Computed values

## PrSbO4 (space group #14)
r²SCAN results
principal EFG component Vzz at the Sb site: -4.65 ×10²¹ V/m²
asymmetry parameter of the electric field gradient at Sb: 0.83
absolute value of eQV_zz/h at the antimony nucleus: 61.1 MHz
highest Sb NQR frequency: 16.6 MHz

## CsLiPaTe3 (space group #11)
r²SCAN+rVV10 results
principal EFG component Vzz at the Cs site: -3.53 ×10²¹ V/m²
asymmetry parameter of the electric field gradient at Cs: 0.55
absolute value of eQV_zz/h at the cesium nucleus: 0.293 MHz
highest Cs NQR frequency: 0.061 MHz
principal EFG component Vzz at the Li site: -0.033 ×10²¹ V/m²
asymmetry parameter of the electric field gradient at Li: 0.97

## NbI3BrCl (space group #2)
r²SCAN+rVV10 results
principal EFG component Vzz at the Nb site: -9.77 ×10²¹ V/m²
asymmetry parameter of the electric field gradient at Nb: 0.31
absolute value of eQV_zz/h at the niobium nucleus: 75.6 MHz
highest Nb NQR frequency: 12.5 MHz
principal EFG component Vzz at the Br site: 13.5 ×10²¹ V/m²
asymmetry parameter of the electric field gradient at Br: 0.17

## LiCaBi (space group P-62m)
r²SCAN+rVV10 results
principal EFG component Vzz at the Li site: -0.025 ×10²¹ V/m²
asymmetry parameter of the electric field gradient at Li: 0.47
absolute value of eQV_zz/h at the lithium nucleus: 0.024 MHz
highest Li NQR frequency: 0.012 MHz
principal EFG component Vzz at the Ca site: 1.85 ×10²¹ V/m²
asymmetry parameter of the electric field gradient at Ca: 0.12